DFT results

r²SCAN predicts that Sc4TiN5 (I4/mmm) has a Drude plasma energy of 3.6 eV, a square root of the mean-square Fermi velocity of 0.59 ×10⁶ m/s, a ħω_ln of 34 meV, a root-mean-square phonon energy ħω_2 weighted by electron–phonon coupling of 43 meV, a λ⟨ω²⟩ of 730 meV² and a λ-weighted median phonon energy of 38 meV. r²SCAN+rVV10 predicts that P63/mmc NbSe2(0001) on Ibam SiSe2(010) (remark: this method failed a lab check: work of separation) has an ideal work of separation (W_sep) of 0.226 J/m². r²SCANh gives rock salt lanthanum antimonide an a of 6.558 Å. In the lab, it shows a = 6.48 Å (NaCl type (B1)). r²SCAN+rVV10 gives Tl2MnCrS4 (Fddd) an E_f of -0.68 eV per atom. PET-MAD-S 1.6 (machine-learned potential) gives Ge2PbC2 (Ima2) an average volume per atom of 17.6 Å³ per atom. HSE06 gives Ga vacancy in Ag2GaAlO4 (P-3m1) a double acceptor level (2-/-) above E_v of 0.73 eV, a double acceptor level (2-/-) below E_c of 1.69 eV, a triple acceptor level (3-/2-) above E_v of 1.20 eV and a triple acceptor level (3-/2-) below E_c of 1.22 eV. r²SCAN gives SrCaPdAg (Amm2) a bulk resistivity times mean free path along the axis where the product is largest of 26.0 ×10⁻¹⁶ Ω m². r²SCAN gives CaSc3Ni8 (R3m) a C11 of 224 GPa, a C12 of 105 GPa, a C13 of 93.7 GPa, a C33 of 231 GPa, a C44 of 50.1 GPa and a C14 of -13.9 GPa. r²SCAN gives CoGa4N5(01-17) surface (P3m1) a surface energy of 1.98 J/m². r²SCAN+rVV10 predicts that K3PmHo2Se6 (C2/m) (remark: 4f levels left out) has an energy above the ground-state hull of 2 meV atom⁻¹ and a ρ_calc of 5.13 g/cm^3. r²SCAN predicts that Ba2RhO4 (I4/mmm) has a bulk modulus B of 119 GPa. r²SCAN+rVV10 predicts that CaGaSb (Cmcm) has a mean Bader basin volume V_Bader of Ca of 14.8 Å³, a mean Bader basin volume V_Bader of Ga of 22.4 Å³ and a mean Bader basin volume V_Bader of Sb of 44.2 Å³. MACE-MPA-0 (machine-learned potential) gives CsRb2Ir3Se6 (Cm) a lowest zone-centre optic mode frequency (negative when imaginary) of 57.56 cm-1. r²SCAN+U predicts that Bi2Co2O7 (Fd-3m) has a bulk modulus B of 198 GPa. r²SCAN predicts that Ti4AuSi4 (C2/m) has a g(E_F) of 0.47 per eV per atom. WC gives Ba2PbS3 (P-3m1) an average volume per atom of 29.8 Å³ per atom. r²SCAN predicts that Zr2GeC MAX phase (P6_3/mmc) has an interband contribution to ε_2 at 0.5 eV of 35, an interband contribution to ε_2 at 0.75 eV of 22, an interband contribution to ε_2 at 1 eV of 19, an interband contribution to ε_2 at 1.25 eV of 18, an interband contribution to ε_2 at 1.5 eV of 19 and an interband contribution to ε_2 at 2 eV of 20. HSE06 gives C24H24FeN6O2Se2 (P-1) a calculated band gap E_g of 2.36 eV. r²SCAN gives Ti3ZnC2 (P6_3/mmc) a bulk modulus B of 155 GPa. HSE06+SOC predicts that Sr2Bi3 (Pnna) has an intrinsic a-axis thermopower at 300 K of -25 μV/K, an intrinsic a-axis thermopower at 600 K of -41 μV/K, an intrinsic a-axis thermopower at 900 K of -48 μV/K, a Seebeck tensor component S_bb at 300 K without doping of -5 μV/K, a Seebeck tensor component S_bb at 600 K without doping of -9 μV/K and a Seebeck tensor component S_bb at 900 K without doping of -12 μV/K. HSE06+SOC gives free holes in Tl2CdSnTe4 (I-42m) a thermopower at 900 K for a doping level of 1e+18 cm⁻³ of 115 μV/K, a thermopower at 900 K for a doping level of 1e+19 cm⁻³ of 332 μV/K, a thermopower at 900 K for a doping level of 1e+20 cm⁻³ of 166 μV/K and a thermopower at 900 K for a doping level of 1e+21 cm⁻³ of 73 μV/K. r²SCAN gives Na3Nd2ErS6 (C2/m) an E_f of -2.10 eV per atom. r²SCAN predicts that a Pb dopant on a Ti site in TiAl2 (C2/m) (1 in 18) has a DOS near E_F (about ±0.4 eV) of 0.466 states/eV per atom. r²SCAN+rVV10 predicts that Pb3Cd2S5 (I4/mmm) (+1.5% biaxial strain in the (100) plane) has a calculated band gap E_g of 0.63 eV. r²SCAN gives HfZrGe2O8 (Cm) (at 15 GPa) a lowest zone-centre optic mode frequency (negative when imaginary) of 85.53 cm-1, an average high-frequency dielectric constant of 3.855 and a mean long-wavelength refractive index of 1.964. r²SCAN predicts that Ni6Ga5 (C2/m) has a bulk resistivity times mean free path along the axis where the product is largest of 19.8 ×10⁻¹⁶ Ω m². HSE06 under pressure (with r²SCAN's cells and pressures) predicts that cubic calcium titanate (Pm-3m) has a derivative of the minimum direct HSE06 bandgap with respect to ln V of -1.98 eV. r²SCAN predicts that Y7Ru2Te2 (Imm2) has a bulk resistivity times mean free path along the axis where the product is largest of 84.6 ×10⁻¹⁶ Ω m² and a spin polarisation of the current of -22 %. HSE06 gives BaBi2O4 (C2/m) a calculated band gap E_g of 3.72 eV. r²SCAN predicts that Y2Ir4CuP3 (P-4m2) has a g(E_F) of 0.30 per eV per atom. r²SCAN gives Nb3CrN3 (Immm) an E_f of -0.95 eV per atom. r²SCAN gives ErPaN2Se (I4mm) a distance between the nearest protactinium and nitrogen atoms of 2.17 Å, a distance between the nearest erbium and nitrogen atoms of 2.26 Å and a distance between the nearest erbium and selenium atoms of 3.33 Å.